| formula | space group | system | method | surface formation energy [J/m^2] |
|---|---|---|---|---|
| Ni3S2 | R32 | (01-12) surface, ending in half a plane of S over Ni | r2SCAN meta-GGA | 1.08 |